Calculated properties

ScRuMoO<sub>6</sub> (P-42<sub>1</sub>m)
functional: PET-MAD, harmonic, at constant volume, on a structure that the potential relaxed and DFT didn't
harmonic heat capacity at 298 K by a learned potential: 170.1 J/(mol K)

Ag<sub>2</sub>Mg<sub>2</sub>SiO<sub>5</sub> (Ama2)
functional: PET-MAD, harmonic, at constant volume, on a structure that the potential relaxed and DFT didn't
harmonic heat capacity at 298 K by a learned potential: 185 J/(mol K)

BaY<sub>3</sub>Cu<sub>4</sub> (Pmmm), element: Ba
functional: a learned potential, harmonic, at constant volume, without any electrons' part, on a structure that the potential relaxed and DFT didn't
harmonic heat capacity at 298 K by a learned potential: 193.6 J/(mol K)

AgPbI3 (Cmc21)
functional: a learned potential, harmonic, at constant volume, without any electrons' part, on a structure that the potential relaxed and DFT didn't
harmonic heat capacity at 298 K by a learned potential: 123.5 J/(mol K)